Q: What does DFT-r2SCAN give for Ca₃SbBO₃ (space group P6₃/mmc)?
A: The specific heat c_v at 298 K is 0.510 J/(g K).

Q: What does r2SCAN+rVV10 give for C₂H₃KN₈O₂ (space group P1̄)?
A: The specific heat c_v at 298 K is 0.883 J/(g K).

Task: estimate the r2SCAN+rVV10 result for sulvanite-type copper tantalum telluride.
Answer: specific heat c_v at 298 K 0.217 J/(g K)

Q: What does DFT-r2SCAN give for α-hafnium tetrafluoride?
A: The specific heat c_v at 298 K is 0.402 J/(g K).